DFT results

We ran rVV10 on W2O3 (P63/mmc) and found that its cell volume V (10 atoms) is 116.9 Å³ and its volume per atom is 11.69 Å³.
When Ga5Sb3Se3 (Pmm2, no. 25) is calculated with PBEsol, the cell volume V is 304.2 Å³, the number of formula units Z is 1 and the volume per atom is 27.66 Å³.
When Nb6Cr2Sn (Imm2, no. 44) is calculated with PET-OMat-S (machine-learned potential), the cell volume V (18 atoms) is 310.5 Å³ and the volume per atom is 17.25 Å³.
We ran rev-vdW-DF2 on ordered GaSe0.5S0.5 (R3m, no. 160) and found that its cell volume V (hexagonal axes, 12 atoms) is 280.8 Å³.
When ScRhCu4 (F-43m, no. 216) is calculated with r2SCAN, the cell volume V is 316.6 Å³ and the number of atoms in the cell is 24.
When YBiAl2O6 (I-42m, no. 121) is calculated with PBE, the cell volume V (20 atoms) is 213.3 Å³.
We ran r²SCAN+rVV10 on K4Zr3Se14 (C2/c, no. 15) and found that its cell volume V is 2515 Å³ and its number of atoms in the cell is 84.
When Cs5HBr3F (Cm, no. 8) is calculated with HSE06, the cell volume V is 843.9 Å³, the number of atoms in the cell is 20 and the volume per atom is 42.20 Å³.